Simulation summary

Within DFT (PBE), monoclinic ZnAs2 is found to have a cell volume of 582.0 Å³ and a number of atoms in the cell of 24.

MoSeTe (P-6m2) was studied in r2SCAN+D3(BJ), where its cell volume (Z = 2) equals 136.9 Å³.

LaSc2Ge3 (Cmcm, No. 63) was studied in r2SCAN meta-GGA, where its conventional cell volume equals 520.6 Å³ and its number of atoms in the cell equals 24.

BiSBr (Pnma, No. 62) was studied in DFT (PBE), where its unit-cell volume equals 384.5 Å³ and its number of formula units Z equals 4.

Within PET-MAD-S 1.6 (machine-learned potential), Ta3V3GaGe (R3) is found to have a cell volume V (hexagonal axes) of 367.0 Å³ and a number of atoms in the cell of 24.

Sr2CoAuO (P4/mmm, No. 123) was studied in r2SCAN meta-GGA, where its unit-cell volume equals 102.8 Å³, its number of formula units Z equals 1 and its volume per atom equals 20.57 Å³.

MoRh3Pt4 (I4/mmm) was studied in r2SCAN meta-GGA, where its volume of the unit cell (Z = 2) equals 235.4 Å³ and its volume per atom equals 14.71 Å³.

Within HSE06 hybrid DFT, wurtzite AlP is found to have a unit cell volume of 82.20 Å³ and a number of formula units Z of 2.

La5PtZn4 (P4/mmm) was studied in r2SCAN meta-GGA, where its unit cell volume (10 atoms) equals 260.8 Å³.

Ir2Pt2GeSi (P3m1) was studied in PET-OMat-S (machine-learned potential), where its unit cell volume equals 94.33 Å³, its number of formula units Z equals 1 and its volume per atom equals 15.72 Å³.

Gd6RuBi2 (P-62m, No. 189) was studied in r2SCAN meta-GGA, where its cell volume V (9 atoms) equals 257.8 Å³.

Within optB88-vdW, Nb2O5 (Pmmn, No. 59) is found to have a unit cell volume (Z = 2) of 198.2 Å³ and a volume per atom of 14.16 Å³.

Within PET-MAD-S 1.6 (machine-learned potential), Ga2Al2PSb3 (R3m) is found to have a volume of the conventional unit cell (hexagonal axes, 24 atoms) of 648.5 Å³.

Na2Ni3P2Cl2 (C2/c, No. 15) was studied in PET-OMat-S (machine-learned potential), where its unit cell volume equals 661.1 Å³ and its number of atoms in the cell equals 36.

Within r2SCAN+rVV10, BaSn2Bi (Cmcm, No. 63) is found to have a unit-cell volume of 549.8 Å³ and a number of formula units Z of 4.

Within HSE06 hybrid DFT, Sr4As2O (I4/mmm, No. 139) is found to have a cell volume V (Z = 2) of 383.9 Å³ and a volume per atom of 27.42 Å³.